Q: What does r2SCAN+U give for CrLiCl3 (space group Cc)?
A: The conventional cell volume (Z = 4) is 405.8 Å³.

Task: estimate the HSE06 hybrid DFT result for Ti4K5O6F9 (space group P-3m1).
Answer: conventional cell volume (24 atoms) 320.4 Å³ and volume per atom 13.35 Å³

Task: estimate the PBEsol+D3(BJ) result for Sn2Sb2Te2Se3 (space group Cm).
Answer: conventional cell volume 495.7 Å³ and number of formula units Z 2

Q: What does DFT (PBEsol) give for Ca2CuFeO3Se (space group P4/nmm)?
A: The conventional cell volume is 219.4 Å³ and the number of formula units Z is 2.

Task: estimate the r2SCAN meta-GGA result for AgMoZr2 (space group P4/mmm).
Answer: conventional cell volume 77.80 Å³ and number of formula units Z 1

Q: What does r2SCAN meta-GGA give for Mg4CdSeTe4 (space group Imm2)?
A: The conventional cell volume (20 atoms) is 651.3 Å³.

Task: estimate the MACE-MPA-0 (machine-learned potential) result for Cd3Pt6CoNi2 (space group C2/m).
Answer: conventional cell volume (Z = 2) 373.1 Å³

Task: estimate the DFT (PBEsol) result for CSi2 (space group Imm2).
Answer: conventional cell volume (Z = 4) 153.8 Å³ and volume per atom 12.81 Å³

Q: What does PET-OMat-S (machine-learned potential) give for Sn2NiRuNb2 (space group I-42d)?
A: The conventional cell volume (Z = 4) is 460.6 Å³ and the volume per atom is 19.19 Å³.

Task: estimate the DFT (PBEsol) result for Ga5InN6 (space group Pmm2).
Answer: conventional cell volume (12 atoms) 143.8 Å³ and volume per atom 11.98 Å³

Q: What does vdW-DF2 give for calcite-type vanadium(III) borate (space group R-3c)?
A: The conventional cell volume (hexagonal axes) is 285.6 Å³ and the number of formula units Z is 6.

Task: estimate the PET-OMat-S (machine-learned potential) result for NiCo2Mo2 (space group I4/mmm).
Answer: conventional cell volume (Z = 2) 127.9 Å³ and volume per atom 12.79 Å³